Simulation summary

## CaPtGe (P6_3/mmc, No. 194)
LDA results
electronic DOS in a window of about ±0.2 eV centered on the Fermi energy: 0.561 states/eV per atom

## HfCu2(10-11) surface (P6/mmm, No. 191), 15.6 Å thick film
HSEsol results
electronic DOS in a window of about ±0.2 eV centered on the Fermi energy: 0.470 states/eV per atom

## VAlC2 (P3m1, No. 156)
LAK results
electronic DOS in a window of about ±0.2 eV centered on the Fermi energy: 0.261 states/eV per atom
mean Fermi velocity ⟨v_F⟩: 3.665 10⁵ m/s

## CdSnSTe (Pmm2, No. 25)
TPSS results
electronic DOS in a window of about ±0.2 eV centered on the Fermi energy: 0.061 states/eV per atom

## Hf3Sn (Pm-3m), on the lattice of Ti3Sn
r²SCAN results
electronic DOS in a window of about ±0.2 eV centered on the Fermi energy: 0.828 states/eV per atom
mean Fermi velocity ⟨v_F⟩: 3.918 10⁵ m/s

## Ta6W (R-3, No. 148)
vdW-DF2 results
electronic DOS in a window of about ±0.2 eV centered on the Fermi energy: 1.142 states/eV per atom

## InBi (P4/nmm, No. 129), +3% (100) biaxial strain
PBEsol results
electronic DOS in a window of about ±0.2 eV centered on the Fermi energy: 0.279 states/eV per atom
average of the two in-plane principal stresses (tension taken as positive): 1.425 GPa

## LiRu2B2 (P4/mbm, No. 127)
LDA results
electronic DOS in a window of about ±0.2 eV centered on the Fermi energy: 0.439 states/eV per atom

## Fe2PtB2 (P4/mbm, No. 127)
EV93 results
electronic DOS in a window of about ±0.2 eV centered on the Fermi energy: 0.585 states/eV per atom
electron spin polarization in an energy window around E_F: -20.51 %
highest spin magnetic moment among all atomic sites: 2.149 Bohr magnetons
magnetocrystalline anisotropy energy (positive for an easy axis): -0.112 meV/atom
magnetocrystalline anisotropy energy per unit volume (positive values favor an easy axis): -1.876 MJ/m³
orbital contribution to the magnetic moment of the most magnetic element: 0.030 Bohr magnetons

## MnAu2Ag6 (P-1, No. 2), +1% [100] uniaxial strain
PBEsol results
electronic DOS in a window of about ±0.2 eV centered on the Fermi energy: 0.347 states/eV per atom
electron spin polarization in an energy window around E_F: -19.68 %
highest spin magnetic moment among all atomic sites: 4.094 Bohr magnetons
energy relative to the unstrained structure: 0.320 meV/atom
applied uniaxial stress (σ > 0 for tension): 0.659 GPa

## PdNiIn2Bi (P3m1, No. 156), +1.5% (10-10) biaxial strain
r²SCAN results
electronic DOS in a window of about ±0.2 eV centered on the Fermi energy: 0.473 states/eV per atom
average of the two in-plane principal stresses (tension taken as positive): 1.134 GPa

## CoCu2(001) surface (I4/mmm, No. 139), 5.5 Å thick film
LDA results
electronic DOS in a window of about ±0.2 eV centered on the Fermi energy: 0.933 states/eV per atom
electron spin polarization in an energy window around E_F: -63.02 %
highest spin magnetic moment among all atomic sites: 1.634 Bohr magnetons